Calculated properties

Formula  Symmetry  Functional  Remark  Result
tetragonal Cu1 Ga1 I4  #112  r2SCAN+rVV10  -  cell volume (12 atoms) 421.7 Å³
Mg4IrIn3  P4/mmm  DFT (r2SCAN)  -  cell volume 164.5 Å³; number of formula units Z 1
orthorhombic Al2 Cr1 Ti3  #65  DFT (r2SCAN)  -  cell volume 365.3 Å³; number of atoms in the cell 24; volume per atom 15.22 Å³
Hf5ZrC4N2  C2/m  DFT (r2SCAN)  -  cell volume 294.2 Å³; number of atoms in the cell 24
CdSn2GeO4  Cm  optB88-vdW  -  cell volume 270.6 Å³; number of formula units Z 2
tetragonal Sb1 Sr1 Ti1  #139  DFT (r2SCAN)  doubtful: a missing or small moment may come from starting with too little spin, or none  cell volume 332.4 Å³; number of atoms in the cell 12
monoclinic C48 Mg31 Re1  #8  DFT (r2SCAN)  -  cell volume 1726 Å³; number of formula units Z 2
rhombohedral Al4 B1 N1 Sb4  #160  DFT-LDA  -  cell volume (hexagonal axes, Z = 3) 663.1 Å³
orthorhombic Ag1 Al2 Mg1 Pt2 Zr3  #38  hybrid DFT (HSE06)  -  cell volume (18 atoms) 330.8 Å³
monoclinic Ca1 O6 Sr5  #12  hybrid DFT (HSE06)  -  cell volume (24 atoms) 397.7 Å³
hexagonal As4 Ga1 Gd3 Na3  #186  PBE+U  -  cell volume 547.8 Å³; number of atoms in the cell 22; volume per atom 24.90 Å³
orthorhombic Ge2 N2 O1  #36  DFT (PBEsol)  -  cell volume (Z = 4) 277.0 Å³
bixbyite Ga2O3  -  r2SCAN+U  -  cell volume 795.2 Å³; number of atoms in the cell 80; volume per atom 9.940 Å³
monoclinic K2 O4 W1  #12  DFT (r2SCAN)  -  cell volume (Z = 4) 511.6 Å³
monoclinic O4 Si1 Zr1  #3  MACE-MPA-0 (machine-learned potential)  -  cell volume (18 atoms) 310.1 Å³; volume per atom 17.23 Å³
monoclinic Al1 O4 Ta1  #15  DFT (PBEsol)  -  cell volume (Z = 4) 225.5 Å³; volume per atom 9.398 Å³
rhombohedral Al2 Ga5 In1 P8  #160  DFT (r2SCAN)  -  cell volume (hexagonal axes, 48 atoms) 1008 Å³
monoclinic B1 In1 N1 P1  #12  rev-vdW-DF2  -  cell volume 249.5 Å³; number of atoms in the cell 16
trigonal C1 Nb2 S1 Te1  #156  optB88-vdW  -  cell volume (5 atoms) 90.54 Å³
L12 Ag3In  -  PET-OMAD-S (machine-learned potential)  -  cell volume (Z = 1) 71.02 Å³
tetragonal Cu1 In3 Pd4  #123  DFT (PBEsol)  -  cell volume 128.5 Å³; number of formula units Z 1; volume per atom 16.06 Å³
Cu3Au-type PtCu3  -  DFT (r2SCAN)  -  cell volume (Z = 1) 50.00 Å³
AlSb  P63/mmc  PET-MAD-S 1.6 (machine-learned potential)  -  cell volume 112.0 Å³; number of atoms in the cell 4
In4NAsP2  P3m1  DFT (PBEsol)  -  cell volume 187.3 Å³; number of formula units Z 1
triclinic Au2 Ba1 Se1 Si1 Te3  #1  DFT (PBEsol)  -  cell volume 238.6 Å³; number of formula units Z 1; volume per atom 29.82 Å³
rock salt ZrN  #225  DFT (PBEsol)  -  cell volume (8 atoms) 94.49 Å³
monoclinic Mg2 O8 P2 Sr1  #14  hybrid DFT (HSE06)  -  cell volume (Z = 4) 725.9 Å³
trigonal S1 Se1 Zr1  #156  rev-vdW-DF2  -  cell volume (3 atoms) 71.29 Å³
Ag2AuTlTiTe4  P-42m  mBEEF  -  cell volume 294.7 Å³; number of atoms in the cell 9
monoclinic Hf1 O1 Sn2 Ti5  #8  DFT (PBEsol)  -  cell volume (18 atoms) 292.0 Å³
cubic Cu1 Hf1 Ti1 Zn1  #216  DFT (r2SCAN)  -  cell volume (16 atoms) 259.2 Å³; volume per atom 16.20 Å³
2H-NbSe2  -  DFT-LDA  -  cell volume (Z = 2) 125.1 Å³